DFT results

- Mn3Pt12Ag [#123]: DFT (r2SCAN) convex hull distance ΔE_hull 16 meV/atom, crystal binding energy relative to isolated atoms 5.43 eV/atom, Fermi-level density of states 0.78 per eV per atom, unrenormalized Sommerfeld coefficient γ0 29.4 mJ/(mol K²), density 17.94 g/cm³, E_form (SOC) -0.363 eV/atom
- NbPt8Zn2 [#12]: DFT (r2SCAN) convex hull distance ΔE_hull 84 meV/atom, crystal binding energy relative to isolated atoms 5.47 eV/atom, Fermi-level density of states 0.73 per eV per atom, unrenormalized Sommerfeld coefficient γ0 19.0 mJ/(mol K²), density 17.8 g/cm³, E_form (SOC) -0.464 eV/atom
- Hf6Fe5Ir [#65]: DFT (r2SCAN) convex hull distance ΔE_hull 54 meV/atom, crystal binding energy relative to isolated atoms 6.03 eV/atom, Fermi-level density of states 0.34 per eV per atom, unrenormalized Sommerfeld coefficient γ0 9.6 mJ/(mol K²), density 13.45 g/cm³, E_form (SOC) -0.321 eV/atom
- CoCr2SeS3 [#44]: DFT (r2SCAN) constant-volume heat capacity at 50 K 25.2 J/(mol K), constant-volume heat capacity at 100 K 79.1 J/(mol K), constant-volume heat capacity at 200 K 136.5 J/(mol K), constant-volume heat capacity at 298 K 155.4 J/(mol K), constant-volume heat capacity at 600 K 169.4 J/(mol K), constant-volume heat capacity at 1000 K 172.9 J/(mol K)
- Nb2NiTe6 [#12]: r2SCAN+rVV10 convex hull distance ΔE_hull 45 meV/atom, crystal binding energy relative to isolated atoms 4.13 eV/atom, Fermi-level density of states 0.27 per eV per atom, unrenormalized Sommerfeld coefficient γ0 5.67 mJ/(mol K²), density 6.92 g/cm³, E_form (SOC) -0.401 eV/atom
- Sc2Pd2Sn(0001) slab [#166], 4.9 Å thick film: PBEsol+DMFT electronic specific heat coefficient Cel/T 8.165 mJ/(mol K²)
- Sc5Sb2As [Pnma]: DFT (r2SCAN) convex hull distance ΔE_hull 0.0 meV/atom, crystal binding energy relative to isolated atoms 4.61 eV/atom, Fermi-level density of states 0.73 per eV per atom, unrenormalized Sommerfeld coefficient γ0 13.84 mJ/(mol K²), density 5.12 g/cm³, E_form (SOC) -1.094 eV/atom
- HfZrH4 [P4/mmm]: DFT (r2SCAN) isotropically averaged linear thermal expansion coefficient (TEC) at 300 K 5.567 10⁻⁶/K, heat-capacity-weighted average of the mode Grüneisen parameters at 300 K 1.324, molar heat capacity at constant pressure and 300 K 59.622 J/(mol K), 298.15 K entropy 74.52 J/(mol K)
- ScAsRu2O6 [#12]: PBEsol+DMFT electronic specific heat coefficient Cel/T 24.13 mJ/(mol K²)
- Co8Cu [#139]: PBEsol+DMFT electronic specific heat coefficient Cel/T 167.67 mJ/(mol K²)
- Ta2V2CN3(11-20) slab [#156], 4.7 Å thick film: PBEsol+DMFT electronic specific heat coefficient Cel/T 15.552 mJ/(mol K²)
- LaSc [#123]: DFT (r2SCAN) convex hull distance ΔE_hull 70 meV/atom, crystal binding energy relative to isolated atoms 3.91 eV/atom, Fermi-level density of states 1.11 per eV per atom, unrenormalized Sommerfeld coefficient γ0 5.24 mJ/(mol K²), density 4.95 g/cm³
- GaAl2P3 [#20]: PET-OMAD-S (machine-learned potential) minimum optical phonon frequency ω_min at the Γ point (imaginary modes negative) 93.56 cm⁻¹, isotropically averaged linear thermal expansion coefficient (TEC) at 300 K 3.392 10⁻⁶/K, heat-capacity-weighted average of the mode Grüneisen parameters at 300 K 0.481, molar heat capacity at constant pressure and 300 K 126.96 J/(mol K), 298.15 K entropy 139.92 J/(mol K)
- Hf4NiP [#124]: DFT (r2SCAN) convex hull distance ΔE_hull 64 meV/atom, crystal binding energy relative to isolated atoms 6.26 eV/atom, Fermi-level density of states 0.74 per eV per atom, unrenormalized Sommerfeld coefficient γ0 10.50 mJ/(mol K²), density 12.5 g/cm³, E_form (SOC) -0.680 eV/atom
- FeIr2Cu [#166]: DFT (r2SCAN) convex hull distance ΔE_hull 76 meV/atom, crystal binding energy relative to isolated atoms 5.73 eV/atom, Fermi-level density of states 0.83 per eV per atom, unrenormalized Sommerfeld coefficient γ0 7.84 mJ/(mol K²), density 15.79 g/cm³, E_form (SOC) -0.043 eV/atom
- Ba8PdAu2N [#65]: DFT (r2SCAN) convex hull distance ΔE_hull 45 meV/atom, crystal binding energy relative to isolated atoms 3.17 eV/atom, Fermi-level density of states 0.72 per eV per atom, unrenormalized Sommerfeld coefficient γ0 20.3 mJ/(mol K²), density 5.19 g/cm³, E_form (SOC) -0.496 eV/atom